formula & space group & theory & remark & result \\
\hline
LiZn₂F₅ & Cmcm & r2SCAN & - & net magnetic moment 0.00 μB/formula unit \\
LuPt₂Al₂ & P4/nmm & r2SCAN & - & total magnetic moment 0.00 μB/formula unit \\
Sr₅Ca & Pmmn & r2SCAN & - & magnetic moment 1.0 μB per formula unit \\
PdV₂O₆ & P2/m & r2SCAN & - & magnetic moment per formula unit 0.00 μB \\
HfVO₄ & I4₁md & r2SCAN & - & total magnetic moment 1.00 μB per formula unit \\
yttrium orthoferrite & Pm3̄m & PBE+U & another spin order may be lower & total magnetic moment per formula unit 5.0 μB \\
Ca₂CuAlC₂ & Ibam & r2SCAN+rVV10 & - & total magnetic moment per formula unit 0.00 μB \\
Ba₂Co₂O₅ & C2/c & r2SCAN+U & - & magnetic moment 0.00 μB/formula unit \\
CsBa₁₂O₁₂ & Fmmm & r2SCAN+rVV10 & - & total spin moment 0.00 μB per formula unit \\
Fe₂Ga₂AlN₅ & I4̄m2 & r2SCAN & - & magnetic moment 0.00 μB per formula unit \\
CaSnGeO₅ & C2/c & r2SCAN & - & magnetic moment 0.00 μB/formula unit \\
KNaCa₂(CO₃)₂F₂ & P3̄m1 & r2SCAN & - & magnetic moment per formula unit 0.00 μB \\
TeBr₂Cl₂ & P2/c & r2SCAN+rVV10 & - & net moment 0.00 μB/formula unit \\
TiTa₂CN₂ & P3m1 & PBEsol+SOC & another spin order may be lower & total spin moment 0.56 μB/formula unit \\
Ba₃Ge₄Te & I4/mcm & r2SCAN & - & total magnetic moment 0.00 μB per formula unit \\
MgZn₃Se₄ & I4̄2m & r2SCAN & - & magnetic moment 0.00 μB/formula unit \\
K₂PdV₂O₇ & C2/c & r2SCAN & - & total spin moment 0.00 μB/formula unit \\
Hf₅ZrN₄ & C2/m & r2SCAN & - & total magnetic moment 0.00 μB/formula unit \\
K₃NpV₂S₆ & C2/m & r2SCAN & - & total magnetic moment 8.00 μB per formula unit \\
Fe₇Sn₇F₃₄ & C2/m & HSE06 & not the ground state & total magnetic moment 34.00 μB/formula unit \\
LiVMo2N4 & Pnnm & r2SCAN & - & magnetic moment 0.00 μB per formula unit \\
PdTe2Cl6 & P-1 & optB86b-vdW & - & magnetic moment per formula unit 0.00 μB \\
SrAg₉Zn₂ & I4₁/amd & r2SCAN & - & magnetic moment 0.00 μB per formula unit \\
orthorhombic copper germanate & - & RPBE & it relaxed far from the starting structure; in its own antiferromagnetic order & magnetic moment 0.00 μB/formula unit \\